When PuPd3C (Pm-3m, cubic) is calculated with MS-PBEl, the unit cell volume is 78.59 Å³ and the number of atoms in the cell is 5. We ran PBE0 on orthorhombic iron disilicide and found that its volume of the conventional unit cell (48 atoms) is 577.0 Å³ and its volume per atom is 12.02 Å³. We ran r²SCAN on CrMn2C (P21/m) and found that its unit cell volume is 84.08 Å³ and its number of atoms in the cell is 8. We ran HSE12 on W3Zn2CdAl6 (Fmmm, orthorhombic) and found that its cell volume is 726.9 Å³, its number of atoms in the cell is 48 and its volume per atom is 15.14 Å³. When Co2NiCu (Cm, monoclinic) is calculated with PET-OMat-S (machine-learned potential), the volume of the conventional unit cell is 88.56 Å³, the number of atoms in the cell is 8 and the volume per atom is 11.07 Å³. When tin monocarbide (P63/mmc, hexagonal) is calculated with PBE+D3(BJ), the cell volume (Z = 2) is 88.95 Å³ and the volume per atom is 22.24 Å³. When CuPt-ordered InGaSb2 is calculated with GGA-PBE, the unit-cell volume (hexagonal axes) is 397.7 Å³ and the number of atoms in the cell is 12. We ran PET-OMat-S (machine-learned potential) on SrCa4 (I4/m) and found that its unit-cell volume is 444.5 Å³, its number of formula units Z is 2 and its volume per atom is 44.45 Å³. We ran PET-MAD-S 1.6 (machine-learned potential) on MoW2N3 (P-62c, hexagonal) and found that its volume of the conventional unit cell is 121.1 Å³ and its number of atoms in the cell is 12. When Al2Mo3N6 (P63/mcm, hexagonal) is calculated with r2SCAN+rVV10, the conventional cell volume is 211.2 Å³ and the number of formula units Z is 2. We ran r²SCAN on B8 magnesium telluride and found that its unit cell volume (4 atoms) is 105.3 Å³ and its volume per atom is 26.33 Å³. When K4P3 (Cmcm, orthorhombic) is calculated with GGA-PBE, the cell volume is 866.6 Å³ and the number of atoms in the cell is 28. When Cd4PbS3Se2 (Imm2, orthorhombic) is calculated with PET-OMat-S+D3(BJ) (machine-learned potential), the volume of the unit cell is 570.1 Å³ and the number of atoms in the cell is 20. When K3AcBr6 (C2/m, monoclinic) is calculated with r2SCAN0, the unit cell volume (Z = 2) is 826.4 Å³. We ran r²SCAN on Sr2NiRhO6 (Fm-3m) and found that its unit cell volume (Z = 4) is 474.8 Å³ and its volume per atom is 11.87 Å³. When titanium(IV) oxide (P3221, trigonal) is calculated with SevenNet-0 (machine-learned potential), the volume of the conventional unit cell (Z = 3) is 181.2 Å³.